DFT results

lithium metaborate (I4̄2d) (element: Li) was studied in r2SCAN, where its effective volume of the most weakly bound Li atom equals -0.1 Å3 and its change in net cell magnetisation due to a single neutral Li vacancy equals 1 μ_B.